Simulation summary

compound  space group  functional  result
NaBi3O4I2  Amm2, No. 38  r²SCAN with spin–orbit coupling  valence spin splitting 6 meV; conduction spin splitting 370 meV; conduction spin splitting coefficient α 2.1 eV Å
TlIn2GaF6  R-3, No. 148  r²SCAN with spin–orbit coupling  valence spin splitting 0.00 meV; valence spin splitting coefficient α 0.00 eV Å; conduction spin splitting 0.00 meV; conduction spin splitting coefficient α 0.00 eV Å
Tl4As2O7  P-3m1, No. 164  r²SCAN with spin–orbit coupling  valence spin splitting 0.00 meV; valence spin splitting coefficient α 0.00 eV Å; conduction spin splitting 0.00 meV; conduction spin splitting coefficient α 0.00 eV Å
RbAgMg2F6  P4/mmm, No. 123  r²SCAN with spin–orbit coupling  valence spin splitting 0.00 meV; valence spin splitting coefficient α 0.00 eV Å; conduction spin splitting 0.00 meV; conduction spin splitting coefficient α 0.00 eV Å
CaSe2  I4/mcm, No. 140  r²SCAN with spin–orbit coupling  valence spin splitting 0.00 meV; valence spin splitting coefficient α 0.00 eV Å; conduction spin splitting 0.00 meV; conduction spin splitting coefficient α 0.00 eV Å
C7H6Cu2I2N2  P2_1/c, No. 14  r²SCAN with spin–orbit coupling  valence spin splitting 0.00 meV; valence spin splitting coefficient α 0.00 eV Å; conduction spin splitting 0.00 meV; conduction spin splitting coefficient α 0.00 eV Å
Pb2PdBr6  P2_1/c, No. 14  r²SCAN with spin–orbit coupling  valence spin splitting 0.00 meV; valence spin splitting coefficient α 0.00 eV Å; conduction spin splitting 0.00 meV; conduction spin splitting coefficient α 0.00 eV Å
Na2CdGe2S6  Cc, No. 9  r²SCAN with spin–orbit coupling  valence spin splitting 0.00 meV; conduction spin splitting 0.00 meV
CaAuP  Pnma, No. 62  r²SCAN with spin–orbit coupling  valence spin splitting 0.00 meV; valence spin splitting coefficient α 0.00 eV Å; conduction spin splitting 0.00 meV; conduction spin splitting coefficient α 0.00 eV Å
GeF2 (germanium difluoride)  Pnma, No. 62  r²SCAN with spin–orbit coupling  valence spin splitting 0.00 meV; valence spin splitting coefficient α 0.00 eV Å; conduction spin splitting 0.00 meV; conduction spin splitting coefficient α 0.00 eV Å
Fr2KYBr6  Fm-3m  r²SCAN with spin–orbit coupling  valence spin splitting 0.00 meV; valence spin splitting coefficient α 0.00 eV Å; conduction spin splitting 0.00 meV; conduction spin splitting coefficient α 0.00 eV Å
Mg3P2  P-3m1  r²SCAN with spin–orbit coupling  valence spin splitting 0.00 meV; valence spin splitting coefficient α 0.00 eV Å; conduction spin splitting 0.00 meV; conduction spin splitting coefficient α 0.00 eV Å
Y3InTe6  Cmc21  r²SCAN with spin–orbit coupling  valence spin splitting 0.00 meV; valence spin splitting coefficient α 0.07 eV Å; conduction spin splitting 0.00 meV
TeS2 (tellurium disulfide)  C2, No. 5  r²SCAN with spin–orbit coupling  valence spin splitting 52 meV; conduction spin splitting 75 meV; conduction spin splitting coefficient α 0.46 eV Å
K3PbMg2Cl9  P-3m1, No. 164  r²SCAN with spin–orbit coupling  valence spin splitting 0.00 meV; valence spin splitting coefficient α 0.00 eV Å; conduction split off energy 1.35 eV; conduction spin splitting 0.00 meV; conduction spin splitting coefficient α 0.00 eV Å
La3WN5  I4/mcm, No. 140  r²SCAN with spin–orbit coupling  valence spin splitting 0.00 meV; valence spin splitting coefficient α 0.00 eV Å; conduction spin splitting 0.00 meV; conduction spin splitting coefficient α 0.00 eV Å